Simulation summary

Within r2SCAN with spin–orbit coupling, hole carriers in Wadsley–Roth Nb9VO25 (remark: The holes are so heavy that they may hop rather than move in bands, which the calculation assumes) is found to have a highest power factor over relaxation time (600 K) of 7.6 ×10¹⁰ W/(m K² s) and a highest power factor over relaxation time (900 K) of 10 ×10¹⁰ W/(m K² s).

Electrons in AlVO4 (C2/m) was studied in HSE06 with spin–orbit coupling, where its highest power factor over relaxation time (300 K) equals 41 ×10¹⁰ W/(m K² s), its highest power factor over relaxation time (600 K) equals 56 ×10¹⁰ W/(m K² s) and its highest power factor over relaxation time (900 K) equals 58 ×10¹⁰ W/(m K² s).